First-principles data

Compound	Theory	Remark	Result
SrO2(001) deposited on GaAs(100)	r2SCAN+rVV10 with HSE06 band edges	-	band offset VBM(SrO2) − VBM(GaAs) -2.50 eV; band offset CBM(SrO2) − CBM(GaAs) 0.898 eV
tetragonal BaTiO3(100) deposited on Sr3Sn2O7(100)	r2SCAN+rVV10 with HSE06 band edges	-	band offset VBM(BaTiO3) − VBM(Sr3Sn2O7) 0.480 eV; band offset CBM(BaTiO3) − CBM(Sr3Sn2O7) -0.366 eV
I4/mcm RbN3(101) on P42/mnm SnO2(100)	r2SCAN+rVV10 with HSE06 band edges	-	band offset VBM(RbN3) − VBM(SnO2) 1.68 eV; band offset CBM(RbN3) − CBM(SnO2) 4.38 eV
AgInSe2(110) deposited on InGaAs2(112) [zincblende (110)], fit 2	r2SCAN+rVV10 with dielectric-dependent hybrid r2SCAN band edges	not checked against measurements	band offset VBM(AgInSe2) − VBM(InGaAs2) -0.64 eV; band offset CBM(AgInSe2) − CBM(InGaAs2) -0.18 eV